Simulation summary

monoclinic AuGaCl$_5$ (C2/c) was studied in r²SCAN+rVV10, where its ΔE$_{hull}$ equals 35 meV/atom, its cohesive energy of the solid equals 2.84 eV per atom, its density of states at the Fermi level equals 0.06 per eV per atom, its bare electronic specific heat coefficient γ equals 0.98 mJ/(mol K²), its calculated density equals 3.99 g/cm^3 and its formation energy with SOC equals -0.926 eV per atom. Within DFT-r2SCAN, cubic PdPtCuGe (F$\bar{4}$3m) is found to have a ΔE$_{hull}$ of 107 meV/atom, a cohesive energy of the solid of 4.67 eV per atom, a density of states at the Fermi level of 0.45 per eV per atom, a bare electronic specific heat coefficient γ of 4.28 mJ/(mol K²), a calculated density of 12.95 g/cm^3 and a formation energy with SOC of -0.263 eV per atom. rhombohedral Pd$_2$Te$_3$ (R$\bar{3}$m) was studied in r²SCAN+rVV10, where its ΔE$_{hull}$ equals 21 meV/atom, its cohesive energy of the solid equals 3.62 eV per atom, its density of states at the Fermi level equals 0.35 per eV per atom, its bare electronic specific heat coefficient γ equals 4.15 mJ/(mol K²), its calculated density equals 8.39 g/cm^3 and its formation energy with SOC equals -0.331 eV per atom. La3Au9Sn2 (Immm) was studied in DFT-r2SCAN, where its ΔE$_{hull}$ equals 60 meV/atom, its cohesive energy of the solid equals 4.15 eV per atom, its density of states at the Fermi level equals 0.46 per eV per atom, its bare electronic specific heat coefficient γ equals 15.1 mJ/(mol K²), its calculated density equals 12.75 g/cm^3 and its formation energy with SOC equals -0.658 eV per atom. Within r²SCAN+rVV10, orthorhombic Ba$_3$PdAs$_4$ (Immm) is found to have a ΔE$_{hull}$ of 67 meV/atom, a cohesive energy of the solid of 3.99 eV per atom, a density of states at the Fermi level of 0.22 per eV per atom, a bare electronic specific heat coefficient γ of 4.16 mJ/(mol K²) and a calculated density of 5.63 g/cm^3. rhombohedral Ba$_2$PdPt$_3$ (R$\bar{3}$m) was studied in DFT-r2SCAN, where its ΔE$_{hull}$ equals 0.0 meV/atom, its cohesive energy of the solid equals 5.03 eV per atom, its density of states at the Fermi level equals 0.30 per eV per atom, its bare electronic specific heat coefficient γ equals 4.32 mJ/(mol K²), its calculated density equals 12.55 g/cm^3 and its formation energy with SOC equals -0.784 eV per atom. monoclinic Ti$_4$PSe$_5$ (C2/m) was studied in DFT-r2SCAN, where its ΔE$_{hull}$ equals 50 meV/atom, its cohesive energy of the solid equals 4.76 eV per atom, its density of states at the Fermi level equals 0.46 per eV per atom, its bare electronic specific heat coefficient γ equals 10.8 mJ/(mol K²) and its calculated density equals 5.15 g/cm^3. Within DFT-r2SCAN, LuCoIr2B2 (Cmmm) is found to have a ΔE$_{hull}$ of 0.0 meV/atom, a cohesive energy of the solid of 6.62 eV per atom, a density of states at the Fermi level of 0.27 per eV per atom, a bare electronic specific heat coefficient γ of 3.78 mJ/(mol K²), a calculated density of 14.55 g/cm^3 and a formation energy with SOC of -0.663 eV per atom. Sc6Ge2PTe3 (C2/m) was studied in DFT-r2SCAN, where its ΔE$_{hull}$ equals 18 meV/atom, its cohesive energy of the solid equals 4.83 eV per atom, its density of states at the Fermi level equals 0.24 per eV per atom, its bare electronic specific heat coefficient γ equals 6.8 mJ/(mol K²), its calculated density equals 5.01 g/cm^3 and its formation energy with SOC equals -1.319 eV per atom. Within r²SCAN+rVV10, monoclinic Y$_2$ScZrSb$_4$ (P2/m) is found to have a ΔE$_{hull}$ of 28 meV/atom, a cohesive energy of the solid of 4.92 eV per atom, a density of states at the Fermi level of 0.29 per eV per atom, a bare electronic specific heat coefficient γ of 5.52 mJ/(mol K²), a calculated density of 6.15 g/cm^3 and a formation energy with SOC of -1.168 eV per atom. Within DFT-r2SCAN, LiCeSn2 (Cmcm) is found to have a ΔE$_{hull}$ of 6 meV/atom, a cohesive energy of the solid of 3.65 eV per atom, a density of states at the Fermi level of 0.38 per eV per atom, a bare electronic specific heat coefficient γ of 3.60 mJ/(mol K²), a calculated density of 6.44 g/cm^3 and a formation energy with SOC of -0.637 eV per atom. Within DFT-r2SCAN, cubic VMnRuIr (F$\bar{4}$3m) is found to have a ΔE$_{hull}$ of 8 meV/atom, a cohesive energy of the solid of 5.75 eV per atom, a density of states at the Fermi level of 0.27 per eV per atom, a bare electronic specific heat coefficient γ of 2.52 mJ/(mol K²), a calculated density of 12.12 g/cm^3 and a formation energy with SOC of -0.414 eV per atom.